{"formula": "CsBeBr3", "sg": "C2/m", "xc": "r2SCAN+rVV10", "me* (5° from [101]) [m₀]": 0.34, "me* perpendicular to that axis [m₀]": 0.36}
{"formula": "Sc₅Co₂Zn", "sg": "I4/mcm", "xc": "r2SCAN", "average volume per atom [Å3/atom]": 18.7}
{"formula": "TlBa₂BiS₅", "sg": "Cmc2₁", "xc": "r2SCAN+rVV10 shifted to the HSE06 gap", "zero-frequency electronic refractive index": 2.68, "high-frequency dielectric constant": 7.18, "n(589 nm)": 3.02, "long-wavelength birefringence": 0.189, "optical anisotropy Δn (589 nm)": 0.375, "direct-transition absorption onset at α = 1 × 10⁴ cm⁻¹ [eV]": 1.79}
{"formula": "CaSc₃Cu₈", "sg": "P3m1", "xc": "r2SCAN", "R(450 nm) [%]": 49, "R(550 nm) [%]": 53, "R(633 nm) [%]": 61, "R(650 nm) [%]": 62}
{"formula": "NASICON-type Na₄Fe₂(PO₄)₃", "xc": "r2SCAN+U", "modulus of rigidity (G) [GPa]": 50.2, "Young's modulus [GPa]": 129, "Poisson's ratio": 0.28, "theoretical density [g/cm^3]": 3.32, "B [GPa]": 96.6, "universal anisotropy index A^U": 0.18}
{"formula": "MgNi₅", "sg": "Cmmm", "xc": "r2SCAN", "average volume per atom [Å3/atom]": 11.3}
{"formula": "ScRuSb", "sg": "Pnma", "xc": "r2SCAN", "plasma frequency [eV]": 1.22, "rms electron group velocity at EF [×10⁵ m/s]": 2.34, "resistivity–mean free path product (ρλ) [×10⁻¹⁶ Ω m²]": 82.8, "minimum plasma frequency [eV]": 1.14, "ωp,max [eV]": 1.34, "figure of merit ρλ along the optimal transport axis [×10⁻¹⁶ Ω m²]": 67.2}
{"formula": "Y₂NBr₂Cl", "sg": "C2/m", "xc": "r2SCAN+rVV10", "EFG tensor eigenvalue Vzz for N [×10²¹ V/m²]": 1.76, "EFG asymmetry parameter η at the N site": 0.34, "absolute value of eQV_zz/h at the nitrogen nucleus [MHz]": 0.872, "highest zero-field quadrupole resonance frequency of the N nuclei [MHz]": 0.729, "EFG tensor eigenvalue Vzz for Cl [×10²¹ V/m²]": 3.41, "EFG asymmetry parameter η at the Cl site": 0.10}